Simulation summary

Task: estimate the HSE06 with spin–orbit coupling result for electrons in X2-Sc2SiO5 (space group C2/c).
Answer: Seebeck coefficient at 300 K (doping 1e+18 per cm³) -681 μV/K, Seebeck coefficient at 300 K (doping 1e+19 per cm³) -482 μV/K, Seebeck coefficient at 300 K (doping 1e+20 per cm³) -284 μV/K and Seebeck coefficient at 300 K (doping 1e+21 per cm³) -90 μV/K

Q: What does r2SCAN give for monoclinic Zr8N7 (space group C2/m) (remark: metallic, and in good metals electrons carry most of the heat)?
A: The bulk over shear modulus is 1.77, the longitudinal sound speed is 7.64 km/s, the transverse sound speed is 4.34 km/s, the mean sound speed is 4.83 km/s, the Debye temperature is 613 K and the minimum lattice thermal conductivity is 1.7 W/(m K).

Q: What does r2SCAN give for Ti4CrIr3 (space group P4/mmm)?
A: The site moments (Cr) is 1.00 μB.

Q: What does r2SCAN give for orthorhombic Y2WO6 (space group P212121)?
A: The strongest Raman line is 832 cm-1, the strongest Raman line percent of area is 30, the strongest Raman line efficiency is 270 ×10⁻⁹ per cm per sr, the total Raman efficiency is 910 ×10⁻⁹ per cm per sr and the mean electronic permittivity is 4.30.

Q: What does r2SCAN give for orthorhombic Zr2NbAl (space group Cmcm) (remark: metallic, and in good metals electrons carry most of the heat)?
A: The bulk over shear modulus is 2.83, the longitudinal sound speed is 5.23 km/s, the transverse sound speed is 2.56 km/s, the mean sound speed is 2.88 km/s, the Debye temperature is 317 K and the minimum lattice thermal conductivity is 0.79 W/(m K).

Q: What does r²SCAN with HSE06 band edges give for the interface between Ca5Ge3 and c-BN(001) (remark: this method failed its lab check)?
A: The electron barrier is 3.48 eV and the hole barrier is 2.30 eV.

Task: estimate the r²SCAN+rVV10 result for Tl4TeBr2 (space group I-42d).
Answer: energy above hull 27 meV/atom, cohesive energy 2.80 eV/atom, density 7.77 g/cm³ and formation energy with spin-orbit coupling -0.593 eV/atom

Task: estimate the r²SCAN with spin–orbit coupling result for tetragonal VPt5Ge (space group P4/mmm).
Answer: spin magnetisation 0.14 T